DFT results

Sr2AlUO6 (Fm-3m); r2SCAN+U; avg. Bader charge (Sr): 1.63 e; avg. Bader charge (Al): 2.59 e; avg. Bader charge (U): 2.73 e; avg. Bader charge (O): -1.43 e
strontium gold bromide SrAu2Br8 (I422, No. 97); r2SCAN+rVV10; avg. Bader charge (Sr): 1.60 e; avg. Bader charge (Au): 0.57 e; avg. Bader charge (Br): -0.34 e
SrAl5 intermetallic (P6/mmm, No. 191); r2SCAN; avg. Bader charge (Sr): 1.29 e; avg. Bader charge (Al): -0.26 e
UIBr6 (C2/m, No. 12); r2SCAN+rVV10; avg. Bader charge (U): 2.25 e; avg. Bader charge (I): 0.26 e; avg. Bader charge (Br): -0.42 e
RhAu8 intermetallic (I4/mmm, No. 139); r2SCAN; avg. Bader charge (Rh): 0.13 e; avg. Bader charge (Au): -0.02 e
FeRu5Ga6 intermetallic (Immm, No. 71); r2SCAN; avg. Bader charge (Fe): 0.38 e; avg. Bader charge (Ru): -0.65 e; avg. Bader charge (Ga): 0.48 e
barium bismuth aluminum telluride Ba2BiAlTe5 (Cmc21, No. 36); r2SCAN+rVV10; avg. Bader charge (Ba): 1.41 e; avg. Bader charge (Bi): 0.86 e; avg. Bader charge (Al): 1.93 e; avg. Bader charge (Te): -1.12 e
TbRe2SiC (Cmcm, No. 63); r2SCAN; avg. Bader charge (Tb): 1.71 e; avg. Bader charge (Re): -0.10 e; avg. Bader charge (Si): -0.09 e; avg. Bader charge (C): -1.42 e
calcium lead tin telluride Ca2PbSnTe4 (P4/mmm, No. 123); r2SCAN+rVV10; avg. Bader charge (Ca): 1.48 e; avg. Bader charge (Pb): 0.75 e; avg. Bader charge (Sn): 0.72 e; avg. Bader charge (Te): -1.11 e
La7Ni2Ag (P4/mbm); r2SCAN; avg. Bader charge (La): 0.68 e; avg. Bader charge (Ni): -1.63 e; avg. Bader charge (Ag): -1.51 e
SrMgIr2Ga2 (P-3m1); r2SCAN; avg. Bader charge (Sr): 1.42 e; avg. Bader charge (Mg): 1.61 e; avg. Bader charge (Ir): -1.67 e; avg. Bader charge (Ga): 0.16 e
SrLaAu10 intermetallic (Pmmm, No. 47); r2SCAN; avg. Bader charge (Sr): 1.50 e; avg. Bader charge (La): 1.79 e; avg. Bader charge (Au): -0.33 e
cobalt vanadium sulfide CoV3S6 (P6322, No. 182); r2SCAN; avg. Bader charge (Co): 0.89 e; avg. Bader charge (V): 1.45 e; avg. Bader charge (S): -0.87 e
thallium indium actinium iodide TlIn2AcI6 (R3, No. 146); r2SCAN+rVV10; avg. Bader charge (Tl): 0.63 e; avg. Bader charge (In): 0.65 e; avg. Bader charge (Ac): 2.04 e; avg. Bader charge (I): -0.66 e
Ba8PdAg2Au intermetallic (P2/m, No. 10); r2SCAN; avg. Bader charge (Ba): 0.89 e; avg. Bader charge (Pd): -1.89 e; avg. Bader charge (Ag): -1.68 e; avg. Bader charge (Au): -1.85 e
La4PNS2 (P2/m, No. 10); r2SCAN; avg. Bader charge (La): 1.66 e; avg. Bader charge (P): -1.83 e; avg. Bader charge (N): -1.87 e; avg. Bader charge (S): -1.46 e